First-principles data

Interstitial hydrogen in ordered Mg0.5Cd0.5Te (Pmn21, #31) (growth conditions most conducive to defect formation) was studied in r²SCAN+rVV10 with HSE06 band edges, where its formation energy with Fermi level in mid gap equals 2.05 eV.
Within r2SCAN meta-GGA, strontium manganese hydride (SrMn2H6) (P6/mmm, #191) is found to have a density of states within about 0.2 eV of the Fermi level of 0.223 states/eV per atom and a spin polarisation near the Fermi level of -65.79 %.
NbRuMo2 (P4/mmm) was studied in DFT (PBEsol), where its density of states within about 0.2 eV of the Fermi level equals 1.067 states/eV per atom, its mean Fermi velocity equals 3.785 10⁵ m/s, its shear modulus (Hill average) equals 93.16 GPa, its Young's modulus (Hill average) equals 250.1 GPa, its elastic constant C11 equals 382.6 GPa and its elastic constant C12 equals 197.5 GPa.
Cu2SnSeS2 (Cc) was studied in r²SCAN+rVV10, where its energy of formation equals -0.40 eV per atom.
Mg2SnSiAs4 (I-4) was studied in r²SCAN with spin–orbit coupling, where its undoped conductivity over relaxation time (900 K) equals 0.00047 ×10¹⁸ per Ω m s.
intermetallic CaScSn (Pnma, #62) was studied in r2SCAN meta-GGA, where its states at Fermi level with spin-orbit coupling equals 0.55 per eV per atom.
Y3PtAg2In3 (P-62m) was studied in r2SCAN meta-GGA, where its field gradient Vzz (Y) equals -1.19 ×10²¹ V/m², its field gradient's asymmetry (Y) equals 0.77, its field gradient Vzz (Ag) equals 9.38 ×10²¹ V/m², its field gradient's asymmetry (Ag) equals 0.00, its field gradient Vzz (In) equals -5.27 ×10²¹ V/m² and its field gradient's asymmetry (In) equals 0.25.
Within HSE06 hybrid DFT, bismuth copper oxide (Bi3CuO6) (Cmc21, #36) is found to have a calculated gap of one spin of 1.74 eV.
tetragonal FeTe was studied in HSE06+D3 (remark: D3 may have made this false), where its calculated least direct gap equals 1.05 eV.
the intermetallic Ho2Zn17 (10-11) surface (R-3m, #166) (top layer a half-occupied layer of Zn, then 2 Zn) was studied in r2SCAN meta-GGA, where its work function equals 4.11 eV.
Within r2SCAN meta-GGA, Cs2K2TeO5 (P42/mnm, #136) is found to have a mean on site force constant (Cs) of 36 N/m, a mean on site force constant (K) of 55 N/m, a mean on site force constant (Te) of 731 N/m and a mean on site force constant (O) of 172 N/m.
Within r²SCAN with spin–orbit coupling, CsMnF4 (P4/n) is found to have an orbital moments (spins along a, Mn) of -0.016 μB.
Within r2SCAN meta-GGA, lead oxide (Pb2O3) (P21/c, #14) (absolute temperature 600 K) is found to have a frequency below which heat is carried (50%) of 35 cm-1 and a frequency below which heat is carried (90%) of 282 cm-1.
Within r²SCAN with hybrid band edges, the GaN/a-P0.8Dy0.2O1.67N0.42 interface (remark: a learned potential made the glass; 4f levels left out) is found to have a hole barrier of 0.778 eV.
mercury neptunium sulfide (HgNpS2) (P-3m1, #164) was studied in r²SCAN+rVV10, where its effective density of valence states at 300 K equals 4.4e+19 per cm³, its distance to the next valence band of its spin equals 0.65 eV and its distance to the valence top of the other spin equals 0.42 eV.
Within r2SCAN meta-GGA, NaSbSeS (R3m) is found to have an energy above hull of 52 meV/atom, a cohesive energy of 3.01 eV/atom, a density of 4.37 g/cm³ and a formation energy with spin-orbit coupling of -0.723 eV/atom.
Within r2SCAN meta-GGA, ThWO4(TeO3) (P21/c, #14) (absolute temperature 600 K) is found to have a frequency below which heat is carried in 100 nm grains (50%) of 71 cm-1 and a frequency below which heat is carried in 100 nm grains (90%) of 499 cm-1.
Within r²SCAN+rVV10, cesium gadolinium beryllium sulfide (CsGdBeS3) (Cmcm, #63) is found to have a largest spin moment within a sphere of 6.95 μB and a best other order less best altermagnet of -1.3 meV per magnetic atom.
Within r2SCAN meta-GGA, strontium calcium gallium germanide (SrCaGaGe) (Amm2, #38) is found to have a mean Bader charge (Sr) of 1.32 e, a mean Bader charge (Ca) of 1.36 e, a mean Bader charge (Ga) of -1.10 e and a mean Bader charge (Ge) of -1.58 e.
The (110) surface plane of silver zinc indium telluride (AgZn2InTe4) (I-42m, #121) (top layer AgInTe2, then Zn2Te2, from the bulk band edges) was studied in HSE06 hybrid DFT, where its surface electron affinity equals 3.90 eV.
C5H5CuN6O (P21/c, #14) was studied in r²SCAN with spin–orbit coupling, where its r2SCAN gap with the coupling equals 0.41 eV.
AlMoSiN (P63mc, #186) was studied in PBEsol+SOC (remark: doubtful: it includes the strain energy of another functional's geometry), where its energy of formation equals -0.12 eV per atom.
intermetallic Sr3Au3Sn2 (Cmcm, #63) was studied in r2SCAN meta-GGA, where its interband ε2 (0.5 eV) equals 54, its interband ε2 (0.75 eV) equals 30, its interband ε2 (1 eV) equals 20, its interband ε2 (1.25 eV) equals 17, its interband ε2 (1.5 eV) equals 16 and its interband ε2 (2 eV) equals 16.
Within the RPA on a reaction (on r²SCAN's orbitals, with some energies from r²SCAN), titanium tungsten phosphide (TiWP2) (P-3m1, #164) (reaction: anode_Li) (remark: from its rivals) is found to have a mean voltage with Li down to 0.05 V by the RPA of 0.66 V.
ordered HfSb0.5As0.5 (R3m, #160) was studied in r2SCAN meta-GGA, where its calculated band gap equals 0.00 eV.
Within MACE-MPA-0 (machine-learned potential), magnesium copper oxide (Mg3CuO4) (R-3m, #166) is found to have an energy of formation of -2.22 eV per atom.
LaBiS (P4/nmm) was studied in PBEsol with spin–orbit coupling, where its resistivity at 300 K equals 14.0 μΩ cm.
AuSb2P (Cm, #8) was studied in r2SCAN meta-GGA, where its interband ε2 (0.5 eV) equals 33, its interband ε2 (0.75 eV) equals 52, its interband ε2 (1 eV) equals 52, its interband ε2 (1.25 eV) equals 40, its interband ε2 (1.5 eV) equals 30 and its interband ε2 (2 eV) equals 24.
Within r2SCAN meta-GGA, GaAl3As4 (P-43m) is found to have a shear modulus of 45.5 GPa, a Young's modulus of 113 GPa, a Poisson ratio of 0.25, a density of 4.09 g/cm³, a hydrostatic bulk modulus of 74.9 GPa and a universal anisotropy index of 0.49.
calcium vanadium oxide (CaV2O6) (P312, #149) was studied in r²SCAN+U, where its density equals 2.61 g/cm³.
K2MnCl5Br (I4mm, #107) was studied in MACE-MPA-0 (machine-learned potential), where its volume equals 28.3 Å³ per atom.
Within r2SCAN meta-GGA, cobalt nickel boride (Co4Ni3B3) (P63mc, #186) (remark: the magnetic order is undecided) is found to have a net moment of 0.00 μB per atom.